Simulation summary

According to TPSS, trigonal strontium iron oxide (SrFe<sub>2</sub>O<sub>6</sub>) in P-31m (remark: not the ground state) has a total magnetic moment of 6.00 μB/formula unit.
According to r2SCAN+rVV10, rhombohedral Li<sub>2</sub>PrIBr<sub>2</sub> in R3m (remark: 4f moments left out) has a total magnetic moment of 0.00 μB/formula unit.
According to r2SCAN meta-GGA, tetragonal intermetallic CaCu<sub>2</sub>Zn<sub>9</sub> in I4<sub>1</sub>/amd has a total magnetic moment of 0.00 μB/formula unit.
According to r2SCAN meta-GGA, Sr3Y2Si3 in P21/c (remark: the magnetic order is undecided) has a total magnetic moment of 0.12 μB/formula unit.
At the r2SCAN meta-GGA level, TiZr2CrN4 in R3m (remark: another spin order may be lower) shows a total magnetic moment of 1.98 μB/formula unit.
At the r2SCAN+U level, K3UBr6 in #14 shows a total magnetic moment of 3.0 μB/formula unit.
According to SOGGA, tetragonal BaSrCaFeS<sub>6</sub> in P4<sub>2</sub>/mmc (remark: another spin order may be lower) has a total magnetic moment of 3.08 μB/formula unit.
At the r2SCANh level, trigonal CdInGeAsSeBr<sub>2</sub> in P3m1 shows a total magnetic moment of 0.00 μB/formula unit.
According to r2SCAN meta-GGA, trigonal calcium bismuth oxide (Ca<sub>2</sub>Bi<sub>2</sub>O<sub>7</sub>) in P3<sub>1</sub>21 has a total magnetic moment of 0.00 μB/formula unit.
According to DFT (PBEsol), rhombohedral magnesium iron fluoride (MgFeF<sub>6</sub>) in R-3 (remark: another spin order may be lower) has a total magnetic moment of 4.0 μB/formula unit.
At the DFT (PBEsol) level, Pt2Ni3 in C2/m (remark: another spin order may be lower) shows a total magnetic moment of 2.67 μB/formula unit.
According to r2SCAN meta-GGA, CuAu-type NiPt has a total magnetic moment of 1.29 μB/formula unit.
According to DFT (PBEsol), orthorhombic molybdenum indium gallium oxide (Mo<sub>2</sub>InGaO<sub>8</sub>) in Imm2 (remark: another spin order may be lower) has a total magnetic moment of 1.83 μB/formula unit.
At the r2SCAN meta-GGA level, monoclinic iridium silicide (Ir<sub>4</sub>Si<sub>5</sub>) in P2<sub>1</sub>/m shows a total magnetic moment of 0.00 μB/formula unit.
At the HSEsol level, tetragonal cesium thallium titanium oxide (CsTlTiO<sub>3</sub>) in P4/nmm shows a total magnetic moment of 0.00 μB/formula unit.
According to r2SCAN meta-GGA, VMo2S4 in C2/m has a total magnetic moment of 0.00 μB/formula unit.
At the HSE06 hybrid DFT level, triclinic LiMn<sub>11</sub>Ge<sub>11</sub>O<sub>33</sub>(CO<sub>3</sub>) in P1 (remark: the magnetic order is undecided) shows a total magnetic moment of 4.00 μB/formula unit.
According to r2SCAN+rVV10, WCo7Rh in Imm2 (remark: another spin order may be lower) has a total magnetic moment of 11.17 μB/formula unit.
According to r2SCAN meta-GGA, orthorhombic intermetallic Co<sub>2</sub>InAg<sub>3</sub>Ru<sub>4</sub> in Amm2 (remark: another spin order may be lower) has a total magnetic moment of 10.43 μB/formula unit.
At the r2SCAN meta-GGA level, FePdAs2Se2 in P21 shows a total magnetic moment of 0.00 μB/formula unit.
According to LDA+U, cubic SrPbCrReO<sub>6</sub> in F-43m (remark: doubtful; another spin order may be lower) has a total magnetic moment of 1.00 μB/formula unit.
At the r2SCAN+rVV10 level, triclinic tantalum bismuth oxide (Ta<sub>2</sub>Bi<sub>2</sub>O) in P1 shows a total magnetic moment of 0.00 μB/formula unit.
According to mBEEF, tetragonal barium iron tantalate in P4/mmm (remark: not the ground state; doubtful: the k-mesh, or the interpolation on it, may be too coarse) has a total magnetic moment of 4.72 μB/formula unit.
At the r2SCAN meta-GGA level, LaZrO2 in C2/m (remark: the magnetic order is undecided) shows a total magnetic moment of 0.11 μB/formula unit.